Simulation summary

CaSnP2 (I-42d, No. 122)
functional: DFT-r2SCAN
magnetic moment: 0.00 μB/atom

HfWN2 (P-6m2, No. 187)
functional: MACE-MPA-0 (machine-learned potential)
elastic constant C44: 81.55 GPa
Poisson's ratio ν_H in the Hill approximation: 0.287
polycrystalline longitudinal elastic wave velocity v_l: 4.600 km s⁻¹
isotropic aggregate V_S: 2.512 km s⁻¹
Debye characteristic temperature from elastic data: 376.9 K

RbBiZrS4 (P2/m, No. 10)
functional: r²SCAN+rVV10
mean atomic volume: 30.0 Å³ per atom

ThNF (R-3m), gap: G0W0, wavelength: 589, thickness: 500
functional: an independent-particle absorption spectrum (r²SCAN, shifted to G0W0's gap)
computed absorption onset offset E_onset − E_g: 0.74 eV
spread of the absorption onset energy E_onset between polarisations: 0.84 eV
α(589 nm): 0.00 per μm
maximum theoretical power conversion efficiency (PCE) of a solar absorber layer 500 nm thick: 0.2 %
n at 589 nm: 2.23
birefringence (λ = 589 nm): 0.094

K2Y4Cu4Se9 (C2/m, No. 12)
functional: r²SCAN+rVV10
crystal density: 5.21 g/cm³
formation energy ΔE_cp relative to the most competing phases: 6 meV/atom
cohesive energy E_c: 4.67 eV/atom

AgScS2 (R-3m)
functional: DFT-r2SCAN
mean atomic volume: 23.0 Å³ per atom

ZrSi2-type TiGe2
functional: DFT-r2SCAN
E_form: -0.41 eV/atom

Ca2ScSbO6 (Fm-3m, No. 225)
functional: DFT-r2SCAN
electronic contribution to the dielectric constant: 3.84

CoPdP (P4/nmm, No. 129)
functional: DFT-PBEsol
ratio of the largest to the smallest principal resistivity: 1.19
phonon contribution to the resistivity at room temperature along the best-conducting axis: 21.43 μΩ cm
resistivity of a square wire of width 8 nm at room temperature: 57.9 μΩ cm
Drude relaxation time at room temperature: 32.8 fs
PBEsol plasma energy: 2.50 eV
ρ_ph(77 K) from Ziman's resistivity formula: 3.71 μΩ cm

3R-MoS2, nanosheet, 2-layer-thick film
functional: PET-OMat-S+D3(BJ) (machine-learned potential)
cleavage energy E_cl: 0.51 J m⁻²

Mo3Se2S4 (P1, No. 1), nanosheet, 1L
functional: SevenNet-l3i5+D3(BJ) (machine-learned potential)
cleavage energy E_cl: 0.52 J m⁻²

Ta2VO6 (P42/mnm, No. 136)
functional: DFT-PBE
crystal density: 8.03 g/cm³
formation energy ΔE_cp relative to the most competing phases: 13 meV/atom
cohesive energy E_c: 7.12 eV/atom